Crystal & Symmetry & Case & experiment & Theory & Remark & Result \\
\hline
LaZn2Ga2 & P4/nmm, tetragonal & - & - & DFT (r2SCAN) & - & DOS at the Fermi level 0.29 per eV per atom \\
Ti2MoMn3 & P4/mmm & - & - & DFT (r2SCAN) & - & bare plasma frequency ωpl 4.61 eV; square root of the mean-square Fermi velocity 5.11 ×10⁵ m/s; λ × ρ0 12.6 ×10⁻¹⁶ Ω m²; min. plasma freq. 4.06 eV; maximum Drude plasma frequency 4.86 eV; resistivity–mean free path product along the best axis 11.5 ×10⁻¹⁶ Ω m² \\
NaBi5Ta4O18 & Cm, monoclinic & - & - & r2SCAN+rVV10 & - & calculated density 9.32 g/cm³; energy relative to competing phases -5 meV per atom; E_coh per atom 5.85 eV/atom \\
La6SbSe2S3 & C2/m & - & - & r2SCAN+rVV10 & - & La 5d electron count per atom (filled states) 2.1; La 4f electron count per atom (filled states) 0.2; La 4f-band center vs. EF (occupied states) -2.30 eV; Sb 5s electron count per atom (filled states) 1.4; Sb 5s-band center vs. EF (occupied states) -9.24 eV; Sb 5p electron count per atom (filled states) 3.6 \\
Hf2IrAl3 & P63/mmc & - & - & DFT (r2SCAN) & - & bare plasma frequency ωpl 3.42 eV; square root of the mean-square Fermi velocity 3.85 ×10⁵ m/s; λ × ρ0 18.3 ×10⁻¹⁶ Ω m²; min. plasma freq. 2.28 eV; maximum Drude plasma frequency 4.96 eV; resistivity–mean free path product along the best axis 9.16 ×10⁻¹⁶ Ω m² \\
K4CoO4 & P42/nmc, tetragonal & - & - & r2SCAN+U & - & formation energy from the elements -1.43 eV/atom \\
Sc5Ni2 & Ibam, orthorhombic & - & - & DFT (r2SCAN) & - & NN Sc–Ni separation 2.46 angstrom \\
cubic SnO2 & Pa-3, cubic & - & SnO2 (rutile, P42/mnm): band gap = 3.54 eV (298 K, direct) & hybrid DFT (HSE06) & - & calculated energy gap 2.67 eV \\
Ca2SeS & P4/nmm & - & - & DFT (r2SCAN) & - & mean atoms-in-molecules (AIM) basin volume for Ca 13.6 Å³; mean atoms-in-molecules (AIM) basin volume for Se 37.0 Å³; mean atoms-in-molecules (AIM) basin volume for S 34.3 Å³ \\
BaZnO2 & Cmcm, orthorhombic & - & - & DFT (r2SCAN) & - & electron Fröhlich coupling constant 1.86; binding energy of the electron polaron 95 meV; electron polaron mass 0.51 m_e; mean energy of the longitudinal polar phonons 50 meV \\
BaScAgS2Se & Cmcm, orthorhombic & under 1 GPa & - & hybrid DFT (HSE06) & - & calculated Eg (direct) 2.093 eV \\
SnICl & Pnma & - & - & r2SCAN+rVV10 & - & mean atoms-in-molecules (AIM) basin volume for Sn 24.3 Å³; mean atoms-in-molecules (AIM) basin volume for I 43.1 Å³; mean atoms-in-molecules (AIM) basin volume for Cl 27.4 Å³ \\
CaCuPH & P63mc, hexagonal & - & - & DFT (r2SCAN) & - & calculated density 3.604 g/cm³; average nearest-neighbor distance 1.977 angstrom; lattice parameter a 3.834 angstrom; cell parameter along the c axis 9.818 angstrom; mean radius of the first coordination shell around the copper site 1.637 angstrom \\
NbZnGaAl & I-4m2, tetragonal & - & - & DFT (r2SCAN) & - & worst-axis ρ0λ 16.4 ×10⁻¹⁶ Ω m² \\
Cu6WSiS8 & P63mc, hexagonal & - & - & DFT (r2SCAN) & - & average Cu Bader charge 0.54 e; average W Bader charge 1.54 e; average Si Bader charge 2.60 e; average S Bader charge -0.93 e \\
PdSe2 & P21/c, monoclinic & Br-on-Se substitution, at the defect's most favorable μ limit & - & r2SCAN+rVV10 with HSE06 band edges & further charges may be stable & defect formation energy E^f for a mid-gap Fermi level 1.57 eV \\